With DFT (r2SCAN), we obtain for LiPu₄Tl₅ (P4/mmm) a PDOS(EF) of plutonium 6d orbitals per eV per atom of Pu of 0.43, a PDOS(EF) of plutonium 5f orbitals per eV per atom of Pu of 1.81, a PDOS(EF) of thallium 6s orbitals per eV per atom of Tl of 0.037 and a PDOS(EF) of thallium 6p orbitals per eV per atom of Tl of 0.30.

Calculations on AuInAl (P4/nmm) with DFT (r2SCAN) yield a PDOS(EF) of gold 5d orbitals per eV per atom of Au of 0.051, a PDOS(EF) of indium 5s orbitals per eV per atom of In of 0.051, a PDOS(EF) of indium 5p orbitals per eV per atom of In of 0.32 and a PDOS(EF) of aluminum 3p orbitals per eV per atom of Al of 0.28.

With DFT (r2SCAN), we obtain for Ta₂NiRh₅ (Pbam) a PDOS(EF) of tantalum 5d orbitals per eV per atom of Ta of 0.16, a PDOS(EF) of nickel 3d orbitals per eV per atom of Ni of 0.95 and a PDOS(EF) of rhodium 4d orbitals per eV per atom of Rh of 0.70.

With r2SCAN+rVV10, we obtain for CaZnBi₂ (P4/nmm) a PDOS(EF) of calcium 3d orbitals per eV per atom of Ca of 0.16, a PDOS(EF) of zinc 3d orbitals per eV per atom of Zn of 0.002, a PDOS(EF) of bismuth 6s orbitals per eV per atom of Bi of 0.010 and a PDOS(EF) of bismuth 6p orbitals per eV per atom of Bi of 0.21.

Calculations on RhSn₄ (I4₁/acd) with DFT (r2SCAN) yield a PDOS(EF) of rhodium 4d orbitals per eV per atom of Rh of 0.25, a PDOS(EF) of tin 5s orbitals per eV per atom of Sn of 0.072 and a PDOS(EF) of tin 5p orbitals per eV per atom of Sn of 0.29.

With r2SCAN+U, we obtain for Sr₂CoPtO₆ (P1̄) a PDOS(EF) of strontium 4d orbitals per eV per atom of Sr of 0.062, a PDOS(EF) of cobalt 3d orbitals per eV per atom of Co of 0.18, a PDOS(EF) of platinum 5d orbitals per eV per atom of Pt of 1.37 and a PDOS(EF) of oxygen 2p orbitals per eV per atom of O of 0.41.

Calculations on Mg₁₄CoCrO₁₆ (P4/mmm) with r2SCAN+U yield a PDOS(EF) of cobalt 3d orbitals per eV per atom of Co of 1.04, a PDOS(EF) of chromium 3d orbitals per eV per atom of Cr of 0.21 and a PDOS(EF) of oxygen 2p orbitals per eV per atom of O of 0.008.

Calculations on MnAlTe₄ (P2/m) with r2SCAN+rVV10 yield a PDOS(EF) of manganese 3d orbitals per eV per atom of Mn of 0.14, a PDOS(EF) of aluminum 3p orbitals per eV per atom of Al of 0.071, a PDOS(EF) of tellurium 5s orbitals per eV per atom of Te of 0.008 and a PDOS(EF) of tellurium 5p orbitals per eV per atom of Te of 0.58.

With DFT (r2SCAN), we obtain for Y₂Rh₆P (Fm3̄m) a PDOS(EF) of yttrium 4d orbitals per eV per atom of Y of 0.18, a PDOS(EF) of rhodium 4d orbitals per eV per atom of Rh of 1.14 and a PDOS(EF) of phosphorus 3p orbitals per eV per atom of P of 0.14.

Calculations on LaYGe3 (Cmcm) with DFT (r2SCAN) yield a PDOS(EF) of lanthanum 5d orbitals per eV per atom of La of 0.68, a PDOS(EF) of lanthanum 4f orbitals per eV per atom of La of 0.14, a PDOS(EF) of yttrium 4d orbitals per eV per atom of Y of 0.97, a PDOS(EF) of germanium 4s orbitals per eV per atom of Ge of 0.048 and a PDOS(EF) of germanium 4p orbitals per eV per atom of Ge of 0.32.

Calculations on LiTbGe (P6̄2m) with DFT (r2SCAN) yield a PDOS(EF) of terbium 5d orbitals per eV per atom of Tb of 0.052, a PDOS(EF) of germanium 4s orbitals per eV per atom of Ge of 0.00 and a PDOS(EF) of germanium 4p orbitals per eV per atom of Ge of 0.053.

With DFT (r2SCAN), we obtain for BaPdZn3 (Cmcm) a PDOS(EF) of barium 5d orbitals per eV per atom of Ba of 0.80, a PDOS(EF) of palladium 4d orbitals per eV per atom of Pd of 0.15 and a PDOS(EF) of zinc 3d orbitals per eV per atom of Zn of 0.006.

With DFT (r2SCAN), we obtain for HfTi₄In₅ (P4/mmm) a PDOS(EF) of hafnium 5d orbitals per eV per atom of Hf of 0.81, a PDOS(EF) of titanium 3d orbitals per eV per atom of Ti of 0.81, a PDOS(EF) of indium 5s orbitals per eV per atom of In of 0.009 and a PDOS(EF) of indium 5p orbitals per eV per atom of In of 0.13.

Calculations on Cu2SnTe3 (Fdd2) with r2SCAN+rVV10 yield a PDOS(EF) of copper 3d orbitals per eV per atom of Cu of 0.031, a PDOS(EF) of tin 5s orbitals per eV per atom of Sn of 0.035, a PDOS(EF) of tin 5p orbitals per eV per atom of Sn of 0.010, a PDOS(EF) of tellurium 5s orbitals per eV per atom of Te of 0.003 and a PDOS(EF) of tellurium 5p orbitals per eV per atom of Te of 0.061.

With DFT (r2SCAN), we obtain for BaMg11Zn (C2/m) a PDOS(EF) of barium 5d orbitals per eV per atom of Ba of 1.09 and a PDOS(EF) of zinc 3d orbitals per eV per atom of Zn of 0.003.

Calculations on Ca₃LaB₂₄ (Cmmm) with DFT (r2SCAN) yield a PDOS(EF) of calcium 3d orbitals per eV per atom of Ca of 0.11, a PDOS(EF) of lanthanum 5d orbitals per eV per atom of La of 0.29, a PDOS(EF) of lanthanum 4f orbitals per eV per atom of La of 0.064 and a PDOS(EF) of boron 2p orbitals per eV per atom of B of 0.032.

Calculations on K₂Zn₃RhF₁₂ (C2/m) with DFT (r2SCAN) yield a PDOS(EF) of zinc 3d orbitals per eV per atom of Zn of 0.12, a PDOS(EF) of rhodium 4d orbitals per eV per atom of Rh of 2.09 and a PDOS(EF) of fluorine 2p orbitals per eV per atom of F of 0.12.

With DFT (r2SCAN), we obtain for La₂NiAl (R3m) a PDOS(EF) of lanthanum 5d orbitals per eV per atom of La of 1.12, a PDOS(EF) of lanthanum 4f orbitals per eV per atom of La of 0.14, a PDOS(EF) of nickel 3d orbitals per eV per atom of Ni of 0.58 and a PDOS(EF) of aluminum 3p orbitals per eV per atom of Al of 0.54.

With DFT (r2SCAN), we obtain for Ta₂AuC (R3̄m) a PDOS(EF) of tantalum 5d orbitals per eV per atom of Ta of 0.70, a PDOS(EF) of gold 5d orbitals per eV per atom of Au of 0.13 and a PDOS(EF) of carbon 2p orbitals per eV per atom of C of 0.10.

Calculations on MoCo₈ (I4/mmm) with DFT (r2SCAN) yield a PDOS(EF) of molybdenum 4d orbitals per eV per atom of Mo of 2.04 and a PDOS(EF) of cobalt 3d orbitals per eV per atom of Co of 0.73.

With DFT (r2SCAN), we obtain for Ti₈Sn₂Bi (C2/m) a PDOS(EF) of titanium 3d orbitals per eV per atom of Ti of 0.83, a PDOS(EF) of tin 5s orbitals per eV per atom of Sn of 0.008, a PDOS(EF) of tin 5p orbitals per eV per atom of Sn of 0.14, a PDOS(EF) of bismuth 6s orbitals per eV per atom of Bi of 0.009 and a PDOS(EF) of bismuth 6p orbitals per eV per atom of Bi of 0.055.

With DFT (r2SCAN), we obtain for Y3PdO (Cmcm) a PDOS(EF) of yttrium 4d orbitals per eV per atom of Y of 0.96, a PDOS(EF) of palladium 4d orbitals per eV per atom of Pd of 0.20 and a PDOS(EF) of oxygen 2p orbitals per eV per atom of O of 0.035.

Calculations on La₇PN₅ (Cmcm) with DFT (r2SCAN) yield a PDOS(EF) of lanthanum 5d orbitals per eV per atom of La of 0.44, a PDOS(EF) of lanthanum 4f orbitals per eV per atom of La of 0.048, a PDOS(EF) of phosphorus 3p orbitals per eV per atom of P of 0.046 and a PDOS(EF) of nitrogen 2p orbitals per eV per atom of N of 0.035.

Calculations on Cu₂ZnO₄ (R3m) with DFT (r2SCAN) yield a PDOS(EF) of copper 3d orbitals per eV per atom of Cu of 0.46, a PDOS(EF) of zinc 3d orbitals per eV per atom of Zn of 0.15 and a PDOS(EF) of oxygen 2p orbitals per eV per atom of O of 0.47.

With DFT (r2SCAN), we obtain for ScRu (Imma) a PDOS(EF) of scandium 3d orbitals per eV per atom of Sc of 0.30 and a PDOS(EF) of ruthenium 4d orbitals per eV per atom of Ru of 0.60.

With DFT (r2SCAN), we obtain for Mn₂Cu₂Al₃ (Cmmm) a PDOS(EF) of manganese 3d orbitals per eV per atom of Mn of 0.59, a PDOS(EF) of copper 3d orbitals per eV per atom of Cu of 0.074 and a PDOS(EF) of aluminum 3p orbitals per eV per atom of Al of 0.22.

With DFT (r2SCAN), we obtain for Zr₂TiNiPd₃As₄ (Pm) a PDOS(EF) of zirconium 4d orbitals per eV per atom of Zr of 0.26, a PDOS(EF) of titanium 3d orbitals per eV per atom of Ti of 0.63, a PDOS(EF) of nickel 3d orbitals per eV per atom of Ni of 0.22, a PDOS(EF) of palladium 4d orbitals per eV per atom of Pd of 0.085, a PDOS(EF) of arsenic 4s orbitals per eV per atom of As of 0.006 and a PDOS(EF) of arsenic 4p orbitals per eV per atom of As of 0.077.

With DFT (r2SCAN), we obtain for Y3PdCu2Al3 (P-62m) a PDOS(EF) of yttrium 4d orbitals per eV per atom of Y of 1.08, a PDOS(EF) of palladium 4d orbitals per eV per atom of Pd of 0.18, a PDOS(EF) of copper 3d orbitals per eV per atom of Cu of 0.12 and a PDOS(EF) of aluminum 3p orbitals per eV per atom of Al of 0.72.

Calculations on V2Co3Ga3 (Immm) with DFT (r2SCAN) yield a PDOS(EF) of vanadium 3d orbitals per eV per atom of V of 0.66, a PDOS(EF) of cobalt 3d orbitals per eV per atom of Co of 0.41, a PDOS(EF) of gallium 4s orbitals per eV per atom of Ga of 0.015 and a PDOS(EF) of gallium 4p orbitals per eV per atom of Ga of 0.098.

With DFT (r2SCAN), we obtain for PtAu₂Zn₆ (Fmmm) a PDOS(EF) of platinum 5d orbitals per eV per atom of Pt of 0.14, a PDOS(EF) of gold 5d orbitals per eV per atom of Au of 0.039 and a PDOS(EF) of zinc 3d orbitals per eV per atom of Zn of 0.007.

Calculations on LaCrRuP₂ (I4̄m2) with DFT (r2SCAN) yield a PDOS(EF) of lanthanum 5d orbitals per eV per atom of La of 0.43, a PDOS(EF) of lanthanum 4f orbitals per eV per atom of La of 0.077, a PDOS(EF) of chromium 3d orbitals per eV per atom of Cr of 0.34, a PDOS(EF) of ruthenium 4d orbitals per eV per atom of Ru of 0.43 and a PDOS(EF) of phosphorus 3p orbitals per eV per atom of P of 0.16.

With DFT (r2SCAN), we obtain for Sm2MgGe2 (P4/mbm) a PDOS(EF) of samarium 5d orbitals per eV per atom of Sm of 0.51, a PDOS(EF) of germanium 4s orbitals per eV per atom of Ge of 0.002 and a PDOS(EF) of germanium 4p orbitals per eV per atom of Ge of 0.14.